## Rh3Te4 (space group C2/m)
DFT (r2SCAN) results
V/N: 22 Å^3/atom

## ordered Co3Al0.5Ga0.5Si2 (space group P6/mmm)
DFT (r2SCAN) results
V/N: 13 Å^3/atom

## SnCuLa3Se7 (space group P6_3)
MACE-MPA-0 (machine-learned potential) results
V/N: 27 Å^3/atom

## CsIn2VCl6 (space group P21/c)
r2SCAN+U+rVV10 results
V/N: 29 Å^3/atom

## V4AlC4 (space group I4/m)
DFT-PBEsol results
V/N: 10 Å^3/atom

## Li2Fe3P4O14 (space group P2_1/c)
r2SCAN+U results
V/N: 11 Å^3/atom

## Mg3SeS2 (space group Cc)
DFT (r2SCAN) results
V/N: 24 Å^3/atom

## Zn3Pt12Fe (space group P4/mmm)
DFT (r2SCAN) results
V/N: 15 Å^3/atom

## ordered Ga0.25Al0.75As (space group R3m), -1% biaxial strain in the (0001) plane
GFN1-xTB (tight binding) results
V/N: 22 Å^3/atom

## Ga3Ag6Sr2 (space group R-3c)
DFT (r2SCAN) results
V/N: 21 Å^3/atom

## CuSmCaO3Cl (space group P4/nmm)
DFT (r2SCAN) results
V/N: 15 Å^3/atom

## Ta2MnBa3O9 (space group P-3m1)
r2SCAN+U results
V/N: 14 Å^3/atom